Calculated properties

1. Ti$_2$InGe in P4/mmm: PBEsol+DMFT linear specific heat coefficient γ 5.600 mJ/(mol K²)
2. Mn$_2$FeCoAs$_8$ in C2/m: PBEsol+DMFT linear specific heat coefficient γ 62.99 mJ/(mol K²)
3. Zr$_2$VS$_4$Te$_2$ in Cm, strained +1.5% in shear between [010] and [001]: PBEsol+DMFT linear specific heat coefficient γ 38.781 mJ/(mol K²)
4. TaReMoP$_3$ in Cm: PBEsol+DMFT linear specific heat coefficient γ 6.162 mJ/(mol K²)